First-principles data

C2 Si1 Ti1 (P3m1), P3m1 configuration, 25% heteroatomic pairs; WC; theoretical band gap 0.90 eV
Br4 I2 Pd1 Rb2 (I4/mmm); r2SCAN+rVV10; theoretical band gap 0.49 eV